Simulation summary

PBEsol run on Y2AgAu in Fm-3m, No. 225 finished: cell volume = 361.5 Å³, number of formula units Z = 4
r2SCAN run on In5AsAlP7 in R3m, No. 160 finished: cell volume (hexagonal axes) = 1029 Å³, number of formula units Z = 3, volume per atom = 24.49 Å³
r2SCAN run on Li5Te2Br in Imm2, No. 44 finished: cell volume (Z = 2) = 391.5 Å³
r2SCAN+SOC run on wurtzite CdS finished: cell volume (Z = 2) = 101.5 Å³, volume per atom = 25.38 Å³
r2SCAN run on Ca6Zn2N in Fm-3m finished: cell volume (Z = 4) = 981.0 Å³
r2SCAN run on EuAg in Pnma finished: cell volume (Z = 4) = 230.9 Å³
r2SCAN+rVV10 run on Ge4Te3Se in R3m, No. 160 finished: cell volume (hexagonal axes) = 633.6 Å³, number of atoms in the cell = 24
PBEsol run on MoPt4 in I4/m, No. 87 finished: cell volume (Z = 2) = 149.3 Å³
SCAN+rVV10 run on Sn7Si in I-42m, No. 121 finished: cell volume = 414.4 Å³, number of formula units Z = 2
r2SCAN+rVV10 run on CsHICl in Pm, No. 6 finished: cell volume (Z = 1) = 155.4 Å³
GFN1-xTB (tight binding) run on Sn2GeSi5 in Cm finished: cell volume = 388.7 Å³, number of formula units Z = 2
r2SCAN run on LiCa2BC2 in P4/mbm finished: cell volume = 185.5 Å³, number of formula units Z = 2